CsNa2Be6(BO3)5 (No. 5)
functional: r²SCAN
remark: signs depend on the cell's orientation
bare electronic contribution to r22: -0.44 pm/V
bare electronic contribution to r43: 0.31 pm/V
bare electronic contribution to r32: 0.29 pm/V
bare electronic contribution to r61: -0.01 pm/V
bare electronic contribution to r63: 0.14 pm/V
bare electronic contribution to r52: 0.13 pm/V

ordered Ga0.25Al0.75As (No. 8), germanium incorporated on the gallium sublattice (site 1 of 2), 1 in 4
functional: r²SCAN+D3(BJ)-ATM
remark: doubtful: the moment doesn't fit the electron count, so bands are partly filled on this k-mesh
total magnetic moment per cell: 0.776 μB
max. atomic spin moment ms: 0.116 μB

CaCu2Ga (No. 166)
functional: r²SCAN
Cu–Ga nearest-neighbor distance: 2.45 Å
Ca–Cu nearest-neighbor distance: 2.86 Å

ZnZrTe2 (No. 38)
functional: r²SCAN
remark: metallic, and in good metals electrons carry most of the heat
ratio of bulk to shear moduli (K/G): 1.77
longitudinal acoustic velocity: 3.84 km s⁻¹
transverse acoustic velocity: 2.18 km s⁻¹
average speed of sound: 2.42 km s⁻¹
T_Debye: 250 K
minimum lattice thermal conductivity: 0.55 W/(m·K)

rhombohedral aluminum carbide (No. 166), missing aluminum atom, site 6c at 0 0 0.29, in the growth that favours it most
functional: r²SCAN with HSE06 band edges
formation energy with the Fermi level at midgap: 3.21 eV

MnCoAl4O8 (No. 216)
functional: r²SCAN+rVV10
remark: not the ground state
ΔHf: -2.87 eV/atom

InTa5S8 (No. 12)
functional: HSE06
calculated band-gap energy (incl. SOC): 0.00 eV

HfMn5O6 (No. 174)
functional: HSE06
remark: not the ground state
N(E) within ~0.4 eV of EF: 0.097 states/eV per atom
degree of spin polarisation around EF: -70.60 %
max. atomic spin moment ms: 4.462 μB
E_mix (ref. HfO and MnO, both P-62m): -117.1 meV/atom

C30H30Gd2N2O16 (No. 2)
functional: r²SCAN+rVV10
VB effective density of states at 300 K: 4.9e+20 per cm³
spacing between the uppermost valence band and the next one of like spin: 0.02 eV
splitting between the highest spin-up and highest spin-down valence states: 0.03 eV

CdBeBr4 (No. 112)
functional: r²SCAN+rVV10
number of electrons in occupied 4d states per Cd atom: 10
band center ε_4d − E_VBM of occupied Cd states: -7.11 eV
number of electrons in occupied 4p states per Br atom: 5.4
band center ε_4p − E_VBM of occupied Br states: -1.47 eV

MgAs2O6 (P-31m), electrons
functional: HSE06 with spin–orbit coupling
S at carrier concentration 1e+18 cm⁻³ and T = 600 K: -462 uV/K
S at carrier concentration 1e+19 cm⁻³ and T = 600 K: -268 uV/K
S at carrier concentration 1e+20 cm⁻³ and T = 600 K: -103 uV/K

CrMn2GeN (I4/mcm)
functional: r²SCAN
11 component of the elastic stiffness tensor in Voigt notation: 175 GPa
12 component of the elastic stiffness tensor in Voigt notation: 46.9 GPa
13 component of the elastic stiffness tensor in Voigt notation: 63.2 GPa
33 component of the elastic stiffness tensor in Voigt notation: 206 GPa
44 component of the elastic stiffness tensor in Voigt notation: 45.4 GPa
66 component of the elastic stiffness tensor in Voigt notation: 76.4 GPa